r²SCAN+D3(BJ) predicts that HfZrI4Cl2 (space group C2) has a shortest distance from Hf to its first shell of neighbours of 2.512 Å and a longest distance from Hf to its first shell of neighbours of 2.512 Å.